DFT results

PBEsol gives Pb2BaTe3 (P-3m1) a unit cell volume (6 atoms) of 217.1 Å³.
r²SCAN predicts that AgPdHf2 (P4/mmm) has a volume of the unit cell of 74.82 Å³ and a number of formula units Z of 1.
HSE06 gives B20 RuGe (P213) a cell volume (8 atoms) of 112.5 Å³.
r²SCAN predicts that BaHfB2O6 (R-3) has a volume of the conventional unit cell (hexagonal axes) of 390.9 Å³, a number of formula units Z of 3 and a volume per atom of 13.03 Å³.
MACE-MPA-0 (machine-learned potential) gives Mo3C2 (Pnma) a conventional cell volume (20 atoms) of 222.9 Å³ and a volume per atom of 11.14 Å³.
OFR2 gives AuNi2Te6 (P-31m) a cell volume of 211.0 Å³, a number of formula units Z of 1 and a volume per atom of 23.45 Å³.
r²SCAN predicts that Zr5CN4 (C2/m) has a volume of the conventional unit cell of 245.6 Å³ and a number of atoms in the cell of 20.
r2SCAN+rVV10 predicts that BiCdLi (F-43m) has a unit cell volume of 316.7 Å³, a number of atoms in the cell of 12 and a volume per atom of 26.39 Å³.
PBEsol predicts that GeSc2Te4 (F222) has a cell volume of 783.1 Å³, a number of atoms in the cell of 28 and a volume per atom of 27.97 Å³.
PBEsol gives FeZrP (Pnma) a conventional cell volume (12 atoms) of 162.6 Å³ and a volume per atom of 13.55 Å³.
SevenNet-l3i5 (machine-learned potential) predicts that InV2C (P63/mmc) has a volume of the unit cell (Z = 2) of 107.8 Å³.
PBE predicts that RuZrSi (P-62m) has a conventional cell volume of 144.3 Å³ and a number of atoms in the cell of 9.
MS2 predicts that CeTe3 (Cmcm) has a cell volume (Z = 4) of 498.7 Å³ and a volume per atom of 31.17 Å³.
SG4 predicts that CrRe4Si3 (I4/mcm) has a unit-cell volume (32 atoms) of 416.6 Å³.
HSE06 gives Tc5V5O24 (P21212) a conventional cell volume of 1061 Å³ and a number of formula units Z of 2.
MACE-MPA-0 (machine-learned potential) gives In3NiMn2 (P4/mmm) a volume of the conventional unit cell (Z = 1) of 103.0 Å³ and a volume per atom of 17.17 Å³.
PBEsol predicts that Al3Pd7 (C2/m) has a unit cell volume (20 atoms) of 284.0 Å³ and a volume per atom of 14.20 Å³.
r²SCAN gives NdTaO4 (P2) a volume of the conventional unit cell (Z = 3) of 249.5 Å³ and a volume per atom of 13.86 Å³.
r²SCAN predicts that V2WTaC4 (P3m1) has a unit cell volume (Z = 1) of 81.01 Å³ and a volume per atom of 10.13 Å³.
PET-OMat-S (machine-learned potential) predicts that Nb2La2C3 (C2/m) has a volume of the unit cell of 249.3 Å³ and a number of atoms in the cell of 14.
rVV10 gives MnYO3 (P63cm) a unit cell volume (30 atoms) of 379.8 Å³.
PBEsol gives AgY (P63/mmc) a unit cell volume (Z = 2) of 103.6 Å³.
r2SCAN+D4 gives LuOBr (Pmmn) a volume of the conventional unit cell of 136.8 Å³, a number of formula units Z of 2 and a volume per atom of 22.80 Å³.
MACE-MPA-0 (machine-learned potential) gives FeCoBi2O6 (R3) a unit-cell volume (hexagonal axes, Z = 3) of 389.5 Å³ and a volume per atom of 12.98 Å³.